Computed values

Formula, Symmetry, Functional, Remark, Average volume per atom [Å^3/atom]
pyrochlore V2Y2O7, -, r2SCAN+U, -, 11.4
GaAlPSb, P3m1, LDA, -, 24.0
Zn5OTe4, I-4, SevenNet-0 (machine-learned potential), -, 25.5
Ca4PBiCl2, P2/m, LDA, -, 26.1
CuCo3MnZr, R3m, r2SCAN, doubtful, 13.2
FeBeGeO4, R3, r2SCAN+U, -, 11.5
KCu2AsS3, P-1, r2SCAN, -, 20.6
CrSi2-type NbGe2, -, r2SCAN, -, 16.2